HfTi₂Pd₄As₄ (Pm) / r2SCAN / energy above hull 30 meV/atom / cohesive energy 4.74 eV/atom / states at Fermi level 0.14 per eV per atom / unenhanced Sommerfeld coefficient 3.7 mJ/(mol K²) / density 8.83 g/cm³ / formation energy with spin-orbit coupling -0.769 eV/atom
La₂Sc₂Si₂C (I4/mmm) / r2SCAN / energy above hull 0.0 meV/atom / cohesive energy 5.54 eV/atom / states at Fermi level 0.08 per eV per atom / unenhanced Sommerfeld coefficient 1.40 mJ/(mol K²) / density 4.52 g/cm³
Mg5Zn4Sn (P4/mmm) / r2SCAN / energy above hull 116 meV/atom / cohesive energy 1.83 eV/atom / states at Fermi level 0.38 per eV per atom / unenhanced Sommerfeld coefficient 8.8 mJ/(mol K²) / density 4.47 g/cm³ / formation energy with spin-orbit coupling -0.061 eV/atom
Y₆SbTe₅ (C2/m) / r2SCAN+rVV10 / energy above hull 17 meV/atom / cohesive energy 4.99 eV/atom / states at Fermi level 0.50 per eV per atom / unenhanced Sommerfeld coefficient 14.2 mJ/(mol K²) / density 6.16 g/cm³ / formation energy with spin-orbit coupling -1.536 eV/atom
ZrPtZnIn (F-43m) / r2SCAN / energy above hull 95 meV/atom / cohesive energy 4.44 eV/atom / states at Fermi level 0.36 per eV per atom / unenhanced Sommerfeld coefficient 3.40 mJ/(mol K²) / density 10.83 g/cm³ / formation energy with spin-orbit coupling -0.616 eV/atom
Y2Ni4IrGa3 (P-4m2) / r2SCAN / energy above hull 92 meV/atom / cohesive energy 4.79 eV/atom / states at Fermi level 0.77 per eV per atom / unenhanced Sommerfeld coefficient 18.2 mJ/(mol K²) / density 8.53 g/cm³ / formation energy with spin-orbit coupling -0.546 eV/atom
La₂IrGa₇ (P-4m2) / r2SCAN / energy above hull 85 meV/atom / cohesive energy 4.11 eV/atom / states at Fermi level 0.37 per eV per atom / unenhanced Sommerfeld coefficient 8.8 mJ/(mol K²) / density 8.06 g/cm³ / formation energy with spin-orbit coupling -0.620 eV/atom
BaCu2Ga2Al (Cmcm) / r2SCAN / energy above hull 31 meV/atom / cohesive energy 3.56 eV/atom / states at Fermi level 0.23 per eV per atom / unenhanced Sommerfeld coefficient 3.18 mJ/(mol K²) / density 6.38 g/cm³
YMg₂Au (Cmcm) / r2SCAN / energy above hull 13 meV/atom / cohesive energy 3.29 eV/atom / states at Fermi level 0.58 per eV per atom / unenhanced Sommerfeld coefficient 5.44 mJ/(mol K²) / density 6.10 g/cm³ / formation energy with spin-orbit coupling -0.569 eV/atom
PdPtCu₂ (Cmmm) / r2SCAN / energy above hull 10 meV/atom / cohesive energy 4.54 eV/atom / states at Fermi level 0.60 per eV per atom / unenhanced Sommerfeld coefficient 5.64 mJ/(mol K²) / density 13.32 g/cm³ / formation energy with spin-orbit coupling -0.137 eV/atom
Au2Zn4Ga (C2/m) / r2SCAN / energy above hull 55 meV/atom / cohesive energy 2.36 eV/atom / states at Fermi level 0.24 per eV per atom / unenhanced Sommerfeld coefficient 4.06 mJ/(mol K²) / density 10.43 g/cm³ / formation energy with spin-orbit coupling -0.151 eV/atom
Mo₅Cr (Cmmm) / r2SCAN / energy above hull 86 meV/atom / cohesive energy 5.19 eV/atom / states at Fermi level 0.45 per eV per atom / unenhanced Sommerfeld coefficient 6.42 mJ/(mol K²) / density 9.74 g/cm³